Simulation summary

crystal, space group, system, method, theoretical highest occupied to lowest unoccupied eigenvalue gap [eV]
Sn4Si4CGe7, "Cm, No. 8", "Ga at the Sn position (Ga_{Sn}) (site 3 of 4), 12.5% Ga doping", r²SCAN+D3(BJ), 0.000
ordered Sn0.1Ge0.2Si0.7, "Imm2, No. 44", "Co at the Si position (Co_{Si}) (site 4 of 7), 1 in every 35 substituted", optPBE-vdW, 0.000
ordered Si0.5Sn0.5, "P3m1, No. 156", "neutral Sn vacancy (V_{Sn}) (site 3 of 4), calculated in a cell of 32 atoms", LDA, 0.000